Computed values

Sn3Ge3Se3STe2 (Cm) by DFT (PBEsol) → ΔHf -0.3 eV atom⁻¹